Simulation summary

We ran r²SCAN on monoclinic BaSr3Zr4O12 (Pm) (remark: without LO-TO splitting) and found that its highest phonon wavenumber at q = 0 (without LO–TO splitting) is 791 cm⁻¹.